Mg4In3Sn2 [P-1, triclinic] by r²SCAN -> spectral width of the hyperbolic regime 0.00 eV, average interband ε₂ between 800 and 2500 nm 74
CaPdCd [Pnma, orthorhombic] by r²SCAN -> spectral width of the hyperbolic regime 0.00 eV, average interband ε₂ between 800 and 2500 nm 34
InSb2Se [R3m, rhombohedral] by r²SCAN+rVV10 -> spectral width of the hyperbolic regime 0.00 eV, average interband ε₂ between 800 and 2500 nm 10
Ta14WIr [Cmmm, orthorhombic] by r²SCAN -> spectral width of the hyperbolic regime 0.00 eV, average interband ε₂ between 800 and 2500 nm 38
AgSn2Sb [R-3m, rhombohedral] by r²SCAN+rVV10 -> spectral width of the hyperbolic regime 0.00 eV, average interband ε₂ between 800 and 2500 nm 66
NbAu2Zn [P4/mmm, tetragonal] by r²SCAN -> spectral width of the hyperbolic regime 0.00 eV, average interband ε₂ between 800 and 2500 nm 26
La3Ag2In7 [R-3m, rhombohedral] by r²SCAN -> spectral width of the hyperbolic regime 0.00 eV, average interband ε₂ between 800 and 2500 nm 40
Ca4PdZn [P4/mmm] by r²SCAN -> spectral width of the hyperbolic regime 0.00 eV, average interband ε₂ between 800 and 2500 nm 29
LaRh2In [P6_3/mmc, hexagonal] by r²SCAN -> spectral width of the hyperbolic regime 0.00 eV, average interband ε₂ between 800 and 2500 nm 39
V2MoCo [P4/mmm, tetragonal] by r²SCAN -> spectral width of the hyperbolic regime 0.00 eV, average interband ε₂ between 800 and 2500 nm 53
Ta5Nb6W [Immm, orthorhombic] by r²SCAN -> spectral width of the hyperbolic regime 0.00 eV, average interband ε₂ between 800 and 2500 nm 15
Sc3PS2 [Immm, orthorhombic] by r²SCAN -> spectral width of the hyperbolic regime 0.00 eV, average interband ε₂ between 800 and 2500 nm 6.4